{"compound": "double perovskite Ba2LuNbO6", "method": "hybrid DFT (HSE06)", "cell volume (40 atoms) [Å³]": 587.6}
{"compound": "GeSn2N4", "space_group": "I-42d", "method": "SevenNet-l3i5 (machine-learned potential)", "unit cell volume (28 atoms) [Å³]": 364.4, "volume per atom [Å³]": 13.01}
{"compound": "WMoS4", "space_group": "Cm", "method": "r2SCAN+D3(BJ)", "cell volume V [Å³]": 214.8, "number of formula units Z": 2}
{"compound": "Zr2Co", "space_group": "I4/mmm", "method": "DFT (LDA)", "unit-cell volume [Å³]": 102.4, "number of atoms in the cell": 6}
{"compound": "Y2Mg6S9", "space_group": "P-31m", "method": "hybrid DFT (HSE06)", "conventional cell volume [Å³]": 336.8, "number of formula units Z": 1}
{"compound": "CdZn2S3", "space_group": "P6_3mc, #186", "method": "DFT (PBEsol)", "unit cell volume [Å³]": 251.3, "number of formula units Z": 2}
{"compound": "Rb2HgPuO6", "space_group": "C2/m, #12", "method": "DFT (r2SCAN)", "unit cell volume [Å³]": 345.6, "number of atoms in the cell": 20}
{"compound": "Cu2B2SeS3", "space_group": "C2, #5", "method": "hybrid DFT (HSE06)", "unit cell volume (16 atoms) [Å³]": 237.1}
{"compound": "CuCrO2", "space_group": "R-3m", "method": "vdW-DF-cx", "conventional cell volume (hexagonal axes, Z = 3) [Å³]": 127.1, "volume per atom [Å³]": 10.59}
{"compound": "Cu6Pb", "space_group": "R-3m, #166", "method": "BEEF-vdW", "volume of the unit cell (hexagonal axes) [Å³]": 316.7, "number of formula units Z": 3}
{"compound": "RbNaHfO3", "space_group": "Cmcm, #63", "method": "r2SCANh", "volume of the unit cell (Z = 4) [Å³]": 418.6}
{"compound": "CuIn3", "space_group": "P2_1/m, #11", "method": "DFT (PBEsol)", "unit cell volume (Z = 2) [Å³]": 168.7}
{"compound": "NbNi2In", "space_group": "Fm-3m, #225", "method": "hybrid DFT (HSE06)", "unit cell volume (16 atoms) [Å³]": 230.0, "volume per atom [Å³]": 14.38}
{"compound": "TiRhAl2", "space_group": "P4mm, #99", "method": "PET-OMat-S (machine-learned potential)", "unit cell volume (4 atoms) [Å³]": 60.12}
{"compound": "fluorite-type CoSi2", "space_group": "Fm-3m, #225", "method": "DFT (LDA)", "volume of the conventional unit cell [Å³]": 146.6, "number of formula units Z": 4}
{"compound": "VO", "space_group": "P4/nmm", "method": "r2SCAN+D3(BJ)", "unit-cell volume (Z = 2) [Å³]": 34.64}